Calculated properties

Within HSE06, MoPdNi4 (space group F-43m) is found to have a volume of 11.7 Å³/atom.